DFT results

With DFT-r2SCAN, we obtain for orthorhombic Mg6AuGa5 [Cmmm, No. 65] an imaginary dielectric function ε_2 (interband only) at 0.5 eV of 126, an imaginary dielectric function ε_2 (interband only) at 0.75 eV of 65, an imaginary dielectric function ε_2 (interband only) at 1 eV of 27, an imaginary dielectric function ε_2 (interband only) at 1.25 eV of 13, an imaginary dielectric function ε_2 (interband only) at 1.5 eV of 7.5 and an imaginary dielectric function ε_2 (interband only) at 2 eV of 3.8.
With DFT-r2SCAN, we obtain for monoclinic Sc2Rh2GaAl3 [Cm, No. 8] a position of the reflectivity dip of 480 nm and a dip reflectivity R_dip of 45 %.
Calculations on In0.25Al0.75N/In0.1875Al0.375Ga0.4375N on ZnO(0001) with HSE06 + spin-orbit coupling yield a conduction band offset of the second layer with respect to the first layer of -0.232 eV, a calculated E_g(first layer) of 3.56 eV and a calculated E_g(second layer) of 3.16 eV.
Calculations on monoclinic C11H14O3S2 [P21, No. 4] with r2SCAN+rVV10 yield a bulk elastic modulus of 12 GPa.
Calculations on Cu2AuIn [P4/mmm] with LAK yield an electronic DOS in a window of about ±0.2 eV centered on the Fermi energy of 0.260 states/eV per atom and an average v_F of 12.09 10⁵ m/s.
Calculations on Mn5CrO12 [C2/m] with r2SCAN+U+rVV10 yield a B/G of 1.72, a speed of sound (longitudinal) of 5.58 km/s, a transverse acoustic velocity of 3.19 km/s, a mean acoustic wave velocity of 3.55 km/s, a θ_D of 483 K and a minimum lattice thermal conductivity of 1.4 W m⁻¹ K⁻¹.
Calculations on orthorhombic Y2Se3 [Fddd, No. 70] with r2SCAN+rVV10 yield an electron band mass of 0.42 m₀.
Calculations on monoclinic Y6Si2AsSe3 [C2/m, No. 12] with DFT-r2SCAN yield an Y 4d PDOS at E_F (states/eV/Y atom) of 0.28, a Si 3p PDOS at E_F (states/eV/Si atom) of 0.091, an As 4s PDOS at E_F (states/eV/As atom) of 0.001, an As 4p PDOS at E_F (states/eV/As atom) of 0.048 and a Se 4p PDOS at E_F (states/eV/Se atom) of 0.041.
With r2SCAN+SOC, we obtain for Zn2In3 [P-3m1] a volume per atom of 23 Å^3/atom.
Calculations on trigonal Fe2Si [P-3m1, No. 164] with DFT-HSE06 yield an electronic DOS in a window of about ±0.4 eV centered on the Fermi energy of 0.393 states/eV per atom, a spin polarization near the Fermi level of -28.77 % and a maximum spin magnetic moment on a single atom of 3.001 μ_B.
Calculations on GaAs0.8125P0.1875/In0.1875Al0.8125P on In0.1875Al0.8125P(001) with HSE06 + spin-orbit coupling yield a conduction band offset of the second layer with respect to the first layer of -0.354 eV, a valence band offset of the first layer with respect to the second layer of 0.970 eV, a calculated E_g(first layer) of 1.62 eV and a calculated E_g(second layer) of 2.24 eV.
With DFT-r2SCAN, we obtain for cubic Y2RhPd [Fm-3m, No. 225] a minimum yttrium–palladium bond distance d_min of 2.99 Å and a minimum yttrium–rhodium bond distance d_min of 2.99 Å.
Calculations on orthorhombic RbPbPaS4 [Imma, No. 74] with r2SCAN + spin-orbit coupling yield a SOC-induced valence-band spin splitting of 0.00 meV, a spin-splitting coefficient α_VB of 0.00 eV Å, a CB spin splitting of 0.00 meV and a conduction-band spin-splitting coefficient α of 0.00 eV Å.
With DFT-r2SCAN, we obtain for orthorhombic Sc3O2F5 [Pnma, No. 62] (remark: without LO-TO splitting) a highest Γ-point phonon frequency of 665 cm-1.
With DFT-r2SCAN, we obtain for orthorhombic Sr2CuO3 [Immm, No. 71] (biaxial ε_∥ = +1.5%, (100) plane) an electronic DOS in a window of about ±0.2 eV centered on the Fermi energy of 0.119 states/eV per atom, an energy difference ΔE with respect to the unstrained lattice of 5.010 meV per atom and a direction-averaged in-plane stress σ_ip (positive for tension) of 3.826 GPa.
With PBEsol+DMFT at 600 K, paramagnetic, we obtain for NiOsO4 [Cmmm] a DMFT quasiparticle mass enhancement m*/m_b of 4.15, a DMFT Sommerfeld coefficient per mole of formula units of 20.9 mJ/(mol K²), a largest DMFT instantaneous local moment m_inst along the spin quantisation axis of 1.67 μ_B, a largest persistent on-site moment along one axis in the paramagnetic DMFT solution of 1.35 μ_B and a paramagnetic DMFT band gap of 0.0 eV.